Computed values

formula, symmetry, method, interband ε2 (3 eV), interband ε2 (5 eV)
PaRu3Sc3, R3m, DFT-r2SCAN, 22, 11